aluminium orthophosphate (P2_1) by PET-MAD-S 1.6 (machine-learned potential) => cell volume (Z = 2) 185.1 Å³, volume per atom 15.42 Å³
Zn3GeO4 (R3m) by rVV10 => unit cell volume (hexagonal axes, Z = 3) 309.5 Å³
Fe4CoPt2Ni (Cm) by DFT (PBEsol) => cell volume 194.6 Å³, number of formula units Z 2
HfZrNbTe6 (P3m1) by r2SCAN+rVV10 => cell volume V 265.1 Å³, number of formula units Z 1